Crystal; Symmetry; System; Method; Cubic forces at classical thermal displacements percent of harmonic; Four phonon percent of heat carrying phonons scattering; Tunnelling percent of conductivity
MgSnB2O6; R-3; at 600 K; DFT-r2SCAN; 18; 7; 6